Simulation summary

1. Y2Hf5O13 (P1): DFT-PBE density 8.73 g/cm³, energy above competing phases 29 meV/atom, cohesive energy 7.53 eV/atom